Simulation summary

Within r²SCAN, Be$_{4}$CoNb (P6/mmm) is found to have a ρ$_{calc}$ of 5.16 g cm⁻³, a cohesive energy of 4.54 eV/atom and a total density of states (TDOS) at E$_{F}$ of 0.50 per eV per atom.
delafossite AgLuO$_{2}$ (R$\bar{3}$m) was studied in r²SCAN, where its enthalpy of formation equals -2.47 eV/atom.
Within r²SCAN+rVV10, caesium sulfide (P$\bar{3}$m1) is found to have a ρ$_{calc}$ of 3.75 g cm⁻³ and a cohesive energy of 2.69 eV/atom. Experiment gives Cs2S (Pnma) a density of 4.19 g/cm³ (direct density measurement) and a cohesive energy of 191 kcal/mol (298 K).
Within r²SCAN, Sc4In3N7 (C2/m) is found to have a static dielectric constant ε$_{0}$ of 40.9.
AuAgCs$_{2}$Cl$_{6}$ (I4/mmm) was studied in r²SCAN+rVV10, where its static dielectric constant ε$_{0}$ equals 11.7.
Within r²SCAN, CuScTe2 (P3m1) is found to have a maximum electromechanical coupling coefficient k_t² of 0.8 %, a d$_{33}$,max of 5.5 pC/N, a highest longitudinal piezoelectric stress constant of 0.39 C/m2, a maximum e$_{31}$,f of 0.25 C/m2, a piezoelectric voltage coefficient g$_{33}$ along the direction of its maximum of 27.5 mV m/N and a max. harvester FoM e$_{31}$,f²/ε of 0.3 GPa.
Within DFT-LDA, TiSiC$_{2}$ (P$\bar{4}$m2) (remark: doubtful: the gap is so narrow that the bands may be inverted) is found to have a m$_{e}$* of 0.49 m_0.
Within PBEsol+DMFT at 600 K with J = 0.6 eV and a fixed double counting, NiFeCaAs$_{2}$ (I$\bar{4}$m2) (j: 0.6, double counting: fixed, kelvin: 600) is found to have a magnetic-ion PDOS normalized to the total DOS at the poorer DMFT gap edge (0 when the gap is absent or determined by a wide band) of 0.0 %.